* tetragonal ScV<sub>4</sub>Al<sub>8</sub> (space group I4/mmm): DFT (r2SCAN) formation energy relative to the convex hull 62 meV atom⁻¹, E<sub>coh</sub> per atom 4.29 eV/atom, total density of states (TDOS) at E<sub>F</sub> 0.24 per eV per atom, Sommerfeld parameter γ from the bare DOS at E<sub>F</sub> 7.4 mJ/(mol K²), density ρ 3.60 g/cm³
* tetragonal Zr<sub>5</sub>Ru<sub>4</sub>Cu (space group P4/mmm): DFT (r2SCAN) formation energy relative to the convex hull 16 meV atom⁻¹, E<sub>coh</sub> per atom 6.35 eV/atom, total density of states (TDOS) at E<sub>F</sub> 0.41 per eV per atom, Sommerfeld parameter γ from the bare DOS at E<sub>F</sub> 9.7 mJ/(mol K²), density ρ 8.86 g/cm³
* orthorhombic AgPt<sub>3</sub>O<sub>6</sub> (space group Cmmm): DFT (r2SCAN) formation energy relative to the convex hull 0.0 meV atom⁻¹, E<sub>coh</sub> per atom 4.28 eV/atom, total density of states (TDOS) at E<sub>F</sub> 0.23 per eV per atom, Sommerfeld parameter γ from the bare DOS at E<sub>F</sub> 5.4 mJ/(mol K²), density ρ 11.21 g/cm³, SOC-corrected formation energy -0.594 eV/atom
* NiAs-type barium monoxide (BaO) (space group P6<sub>3</sub>/mmc): PET-OMAD-S (machine-learned potential) lowest optical phonon frequency at Γ (imaginary shown as negative) 81.20 cm⁻¹, coefficient of linear expansion at 300 K averaged over the three principal axes 16.64 ppm/°C, linear thermal expansion coefficient perpendicular to the c axis at 300 K 17.53 ppm/°C, linear expansion coefficient α<sub>∥c</sub> at 300 K 14.85 ppm/°C, Grüneisen γ(300 K) 1.852, isobaric heat capacity C<sub>p</sub> at T = 300 K 47.86 J/(mol K) [lab value: BaO (B1, Fm-3m): linear thermal expansion coefficient = 17.8 10⁻⁶/K (293 to 1148 K); BaO (Fm-3m): linear thermal expansion coefficient = 12.8 10⁻⁶/K, heat capacity = 48 J/(mol K) (298 K); BaO (cubic, Fm-3m): linear thermal expansion coefficient = 17.8 10⁻⁶/K; BaO (rock salt, Fm-3m): Grüneisen parameter = 1.555 (280 K)]
* cubic Nb<sub>3</sub>W<sub>5</sub> (space group Im-3m): DFT (r2SCAN) lowest optical phonon frequency at Γ (imaginary shown as negative) 141.2 cm⁻¹, coefficient of linear expansion at 300 K averaged over the three principal axes 5.005 ppm/°C, Grüneisen γ(300 K) 1.662, isobaric heat capacity C<sub>p</sub> at T = 300 K 191.28 J/(mol K), entropy (298.15 K) 251.28 J/(mol K)
* orthorhombic Ga<sub>5</sub>P<sub>2</sub>As<sub>2</sub>Sb (space group Imm2): DFT-PBEsol lowest optical phonon frequency at Γ (imaginary shown as negative) 49.15 cm⁻¹, coefficient of linear expansion at 300 K averaged over the three principal axes 4.971 ppm/°C, Grüneisen γ(300 K) 0.628, isobaric heat capacity C<sub>p</sub> at T = 300 K 229.3 J/(mol K), entropy (298.15 K) 323.7 J/(mol K)
* tetragonal TiZn<sub>5</sub>Sb (space group P4/mmm): PBEsol+DMFT linear specific heat coefficient γ 12.712 mJ/(mol K²)
* monoclinic Pt<sub>2</sub>As (space group C2/m): DFT (r2SCAN) formation energy relative to the convex hull 78 meV atom⁻¹, E<sub>coh</sub> per atom 4.97 eV/atom, total density of states (TDOS) at E<sub>F</sub> 0.30 per eV per atom, Sommerfeld parameter γ from the bare DOS at E<sub>F</sub> 2.16 mJ/(mol K²), density ρ 14.95 g/cm³, SOC-corrected formation energy -0.195 eV/atom